DFT results

* MoP (0001) [P-6m2] with a Sb2Te (0001) [P-3m1] overlayer: r²SCAN+rVV10 work of separation 2.41 J/m^2, shortest nearest-neighbour distance across the interface 2.67 Å, work function of Sb2Te minus that of MoP 0.03 eV
* Zr2Pt2SnSi (space group R3m), on the lattice of Zr2Pt2GeSi: HSE06 calculated energy band gap 1.55 eV
* BeI2O6 (space group C2/c, No. 15): r²SCAN+rVV10 abs(CQ) for I 985 MHz, highest zero-field quadrupole resonance frequency of the I nuclei 295 MHz
* Y8SiAs4S3 (space group R-3m, No. 166), (10-11) surface plane, terminated by half a layer of Y, with SiAs2S beneath and, on the other side, terminated by half a layer of Y, with As2S2 beneath: r²SCAN averaged surface energy E_surf 1.69 J/m^2, azimuthally averaged mean surface stress (tensile > 0) -0.4 N/m
* BaTh2NpN5 (space group Immm): r²SCAN convex hull distance ΔE_hull 22 meV per atom, E_coh 6.25 eV/atom, density 9.53 g/cc, formation enthalpy with spin-orbit coupling -1.574 eV/atom
* Ti_Ni substitutional defect at the interface between NiSi(100) and Si(111), 1.3×10¹⁴/cm²: HSE06 (remark: another sort of site lies lower; an idealized interface; the same calculation in r2SCAN failed its lab check) n-type Schottky barrier ΦBn 0.47 eV, valence-band Schottky barrier 0.68 eV
* WMoSc2Mg2O8 (space group C2/m, No. 12), +1.5% uniaxial deformation along [010]: HSE06 (remark: not the ground state) calculated energy band gap 1.78 eV
* Al4SrBa2Na2F20 (space group P21/c, No. 14): r²SCAN convex hull distance ΔE_hull 1 meV per atom, E_coh 5.29 eV/atom, density 3.99 g/cc [measured: Al4SrBa2Na2F20 (bøgvadite): density 3.898 g/cm³ (single crystal, X-ray cell)]
* caesium hexafluoroplatinate(IV) (space group P-3m1, No. 164): r²SCAN electron effective mass 6.80 m₀
* VNiZnO4 (space group Imma, No. 74): r²SCAN+U convex hull distance ΔE_hull 0.0 meV per atom, density 5.46 g/cc
* Sn3FeV12 (space group Pmmm, No. 47): r²SCAN Sn 5p orbital occupancy per atom 3.2, barycentre of the filled part of the Sn 5p band referenced to the Fermi energy -3.52 eV
* Cs6SBr (space group C2/m, No. 12): optB86b-vdW net spin moment 0.00 μB per atom
* AlGaP2 (space group R3m, No. 160): r²SCAN shifted to the HSE06 gap calculated absorption edge offset above Eg 0.57 eV, energy at which direct absorption first reaches 10 per micrometre 3.61 eV, α_dir(589 nm) 0.00 per μm, ideal solar conversion efficiency of a 0.5 micron thick PV cell without phonon-assisted absorption 5.0 %
* Zn4Cd11SrS16 (space group I-42m, No. 121): r²SCANh ΔHf -0.94 eV/atom
* Nb4W2Mo3 (space group P-3m1): HSE06 (remark: doubtful: it includes the strain energy of another functional's geometry) ΔHf -0.11 eV/atom
* CuGaTe2 (110) [I-42d] with a Sb2Te (0001) [P-3m1] overlayer: r²SCAN+rVV10 (remark: this method failed a lab check: work of separation) work of separation 0.18 J/m^2
* Zr2As2TeSe (space group Imm2): r²SCAN reflectance at a wavelength of 450 nm 40 %, reflectance at a wavelength of 550 nm 43 %, reflectance at a wavelength of 633 nm 44 %, reflectance at a wavelength of 650 nm 44 %
* TiSr6O8 (space group Fm-3m, No. 225), N dopant on an O site (N_O), 24e site at (0.2, 0, 0), most favorable growth conditions for the defect: r²SCAN with HSE06 band edges (remark: further charges may be stable) defect formation energy with EF halfway between the VBM and CBM 1.55 eV
* ZnPt2ScLa (space group I-4m2, No. 119): r²SCAN mean atomic volume 20.8 A^3/atom
* Zn4AgPt5 (space group P4/mmm, No. 123), neutral Ag-on-Pt antisite defect (Ag_Pt) (site 2 of 3), 40 atoms per supercell, pure elements as reference: PET-OMat-S (machine-learned potential) E_f 0.82 eV
* Al2RhSc (space group Cmcm, No. 63): r²SCAN ΔHf -0.86 eV/atom
* Ga3Cu2Ti3 (space group P-62m, No. 189): r²SCAN density of electronic states g(E) within roughly 0.2 eV on either side of the Fermi level 0.694 states/eV per atom
* PdCoCu4 (space group Pmmm): PBEsol+SOC density of electronic states g(E) within roughly 0.2 eV on either side of the Fermi level 0.798 states/eV per atom, highest spin magnetic moment among all atomic sites 1.476 μB, maximum on-site orbital magnetic moment (absolute value) 0.135 μB
* Tl2GeF6 (space group Fm-3m), (110) surface, 6.0 Å film: HSEsol calculated energy band gap 6.12 eV
* InCaN (space group Cmcm, No. 63): the learned potential PET-MAD, at its own relaxed structure and not DFT's mean atomic volume of the MLFF-optimized structure 17.96 A^3/atom, MLIP formation energy (MLIP-relaxed structures) -0.741 eV/atom, energy relative to competing phases from a machine-learning potential at its own optimized geometries -57 meV per atom
* MgLa2H8 (space group Immm, No. 71): r²SCAN convex hull distance ΔE_hull 19 meV per atom, E_coh 3.12 eV/atom, density 4.40 g/cc
* RhNb15 (space group Pm-3m, No. 221): r²SCAN (remark: metallic, and in good metals electrons carry most of the heat) B/G 3.85, longitudinal wave velocity 5.30 km s⁻¹, shear sound velocity 2.33 km s⁻¹, mean acoustic wave velocity 2.63 km s⁻¹, Debye temperature 300 K, lower limit of lattice thermal conductivity 0.82 W/m-K
* W2NbTa8 (space group C2/m, No. 12): r²SCAN dNN(Ta–W) 2.75 Å, dNN(Ta–Nb) 2.78 Å
* AlNbY (space group P4/nmm, No. 129): r²SCAN Y 4d partial density of states at the Fermi level per eV per Y atom 0.62, Nb 4d partial density of states at the Fermi level per eV per Nb atom 0.68, Al 3p partial density of states at the Fermi level per eV per Al atom 0.28
* copper iron tin sulfide (space group P-42m, No. 111): r²SCAN ηQ(Sn) 0.00, sulfur electric field gradient (Vzz) 10.4 ×10²¹ V/m², ηQ(S) 0.00, abs(CQ) for S 17.5 MHz, highest zero-field quadrupole resonance frequency of the S nuclei 8.74 MHz
* LiAlC (space group Pnma): GW (G0W0@r²SCAN) calculated energy band gap 1.97 eV
* Cu2TiSe3 (space group C2/m): r²SCAN shear modulus 29.0 GPa, Young's modulus 74.0 GPa, ν 0.28, density 5.83 g/cc, bulk modulus B 51.9 GPa, universal anisotropy index A^U 0.46